Computed values

TeSe2 (space group #5) | r2SCAN+rVV10 | energy above the convex hull: 0.0 meV atom⁻¹ | cohesive energy (E_coh): 2.65 eV atom⁻¹ | density: 5.48 g/cm3 | heat of formation with spin-orbit effects included: -0.014 eV atom⁻¹